Formula	Symmetry	Theory	Result
C10H9N3	P-1	r²SCAN+rVV10 shifted to the HSE06 gap	n(0) 1.84; optical dielectric constant 3.40; refractive index at 589 nm 1.93; long-wavelength Δn 0.640; birefringence at 589 nm 0.775; Abbe number (νd) 11
Cs2RbRuCl6	Fm-3m	r²SCAN+rVV10 shifted to the HSE06 gap	n(0) 1.75; optical dielectric constant 3.08; refractive index at 589 nm 1.87; direct absorption onset at α = 1 μm⁻¹ 2.21 eV; calculated onset energy in excess of the band gap Eg 0.14 eV; direct absorption onset at α = 10 μm⁻¹ 2.33 eV